First-principles data

| Compound | Space group | Theory | Result |
|---|---|---|---|
| BaGd₃O₄N | Cmc2₁, no. 36 | PBE | unit cell volume 594.7 Å³; number of formula units Z 4 |
| ordered Hf₀.₅Zr₀.₅O₂ | P2₁/m, no. 11 | SevenNet-l3i5 (machine-learned potential) | unit cell volume (12 atoms) 138.3 Å³ |
| rocksalt LaTe | Fm-3m, no. 225 | SevenNet-l3i5 (machine-learned potential) | unit cell volume (8 atoms) 273.6 Å³ |
| AlAsS₄ | I-4, no. 82 | TM | unit cell volume 275.7 Å³; number of atoms in the cell 12 |